Simulation summary

formula	symmetry	system	theory	remark	result	experiment
C8H11Br3Ti	P-1	-	r2SCAN+rVV10	-	energy above the convex hull 53 meV per atom; cohesive energy Ec 4.56 eV/atom; ρ 2.31 g/cm³	-
Au3VO4	I-42m	-	PBEsol	-	average volume per atom 15 Å³ per atom	-
TmAgW2O8	P2/c	-	an optimally tuned hybrid	4f levels left out	calculated band gap Eg 4.5 eV	-
rock-salt PbTe	Fm-3m	Te on Pb's site	r2SCAN+rVV10 with HSE06 band edges	further charges may be stable	charge-state transition level (+1/+2) referenced to the VBM 0.49 eV; charge-state transition level (+1/+2) under the CBM 0.66 eV; charge-state transition level (−2/+1) referenced to the VBM 0.57 eV; charge-state transition level (−2/+1) under the CBM 0.57 eV	-
SrMnGa3	I-4m2	-	r²SCAN	-	strontium electric field gradient (Vzz) 1.85 ×10²¹ V/m²; EFG asymmetry (Sr) 0.00; Sr NQCC (absolute value) 13.7 MHz; maximum strontium nuclear quadrupole resonance (NQR) frequency 2.28 MHz; manganese electric field gradient (Vzz) -3.09 ×10²¹ V/m²; EFG asymmetry (Mn) 0.00	-
Sr2AgN	R-3m	-	r2SCAN+rVV10	-	11 component of the elastic stiffness tensor in Voigt notation 75.7 GPa; 12 component of the elastic stiffness tensor in Voigt notation 25.0 GPa; 13 component of the elastic stiffness tensor in Voigt notation 24.7 GPa; 33 component of the elastic stiffness tensor in Voigt notation 76.8 GPa; 44 component of the elastic stiffness tensor in Voigt notation 22.4 GPa; 14 component of the elastic stiffness tensor in Voigt notation 9.1 GPa	-
amorphous InTeSe (atomic ratio In:Te:Se = 14:67:19)	-	-	r2SCAN with HSE06's shift	a learned potential made the glass	refractive index n at λ = 1550 nm 4.274	-
Zr2AgIn	I4/mmm	-	r²SCAN	-	hydrostatic bulk modulus 91.3 GPa	-
ReO3-type molybdic anhydride	Pm-3m	-	r²SCAN	-	energy above the convex hull 116 meV per atom; cohesive energy Ec 5.49 eV/atom; ρ 4.39 g/cm³	MoO3 (Pnma): density 4.7 g/cm³ (given as relative density); MoO3 (rhombic, Pnma): cohesive energy 5.5367 eV per atom (0 K)
Ca2Pd3Ge	R-3m	Ge 3d core electrons, reference: germanium, in space group 227	r²SCAN	-	XPS binding energy referenced to EF 28.96 eV; core-level ΔEb -0.40 eV; initial-state shift -0.09 eV; core-level shift due to final-state effects -0.31 eV	-
Mg2InSbO6	R3	-	r²SCAN	-	highest longitudinal piezoelectric constant e 0.41 C/m²; maximum longitudinal piezoelectric coefficient d33* 1.7 pC/N; maximum shear piezoelectric coefficient d 3.6 pC/N; magnitude of the hydrostatic piezoelectric strain constant 2.0 pC/N; longitudinal piezoelectric g constant maximised over direction 19.7 mV m/N; largest electromechanical coupling k_t² 0.6 %	-
Rb2LaReN4	I-4	-	r²SCAN	-	shortest Re–N bond length 1.82 Å; shortest La–N bond length 2.36 Å; shortest Rb–N bond length 2.90 Å	-
CdGaCl5	C2/c	-	r2SCAN+rVV10 shifted to the HSE06 gap	-	direct absorption onset at α = 1 μm⁻¹ 4.46 eV; calculated absorption edge offset above Eg 0.34 eV; direct absorption onset at α = 10 μm⁻¹ 5.44 eV; direct absorption coefficient at 589 nm 0.00 per μm; limiting efficiency of a 0.5-micrometre-thick solar cell based on the direct absorption spectrum 0.0 %	-
SrIrIn3Ga	Pmma	-	r²SCAN	-	real part of the dielectric constant at a wavelength of 633 nm 8.3; imaginary dielectric function ε2(633 nm) 27	-
SnGeSc4Se8	R3m	-	LDA	doubtful: it includes the strain energy of another functional's geometry	E_form -1.3 eV/atom	-
LiCaRuGa3	R3m	ε_biax = +1.5% in the (0001) plane	HISS+SOC	-	calculated band gap Eg 0.0 eV	-